r2SCAN gives Sr₃CaO₄ [#221] a net magnetic moment of 0.00 μB per formula unit.

r²SCAN+D4 gives IrTe2 [P-3m1] a total magnetic moment of 0.00 μB per formula unit.

r²SCAN+rVV10 predicts that Co₂FeGa [#123] (remark: other calculations of this phase find no net moment) has a magnetic moment of 5.12 μB/formula unit.

r2SCAN gives SrCaTe2O6 [P-1] a total spin moment of 0.00 μB per formula unit.

HSE06 gives Sr₃CaN₂I₂ [#8] a net moment per formula unit of 0.00 μB.

r2SCAN gives Pr₂ScPt₂ [#71] (remark: 4f moments left out) a net magnetisation of 0.00 μB per formula unit.

r²SCAN+rVV10 predicts that alpha-CuV₂O₆ [#2] has a net magnetic moment of 0.00 μB per formula unit.

PBEsol gives MnPtNi₆ [#123] (remark: another spin order may be lower) a magnetic moment of 7.02 μB/formula unit.